{"compound": "tetragonal LiCmOSe", "space_group": "P4/nmm", "method": "DFT-r2SCAN", "Cm spin moment magnitude (with SOC) [μB]": 6.17}
{"compound": "triclinic Co4Ni2Pd5Pt", "space_group": "P1", "system": "P1 order with 35% unlike pairs", "method": "DFT-HSE06", "remark": "doubtful: the cells may be in different spin or electronic states, so their differences needn't come from the stated change", "magnetic moment per atom [μ_B/atom]": 1.04}
{"compound": "GaAl3P3Sb", "space_group": "P3m1", "method": "MACE-MPA-0 (machine-learned potential)", "formation enthalpy [eV/atom]": -0.41}
{"compound": "YMgCo2Ge2", "space_group": "P-3m1", "method": "DFT-r2SCAN", "yttrium site moment [μB]": -0.05, "cobalt site moment [μB]": 0.97}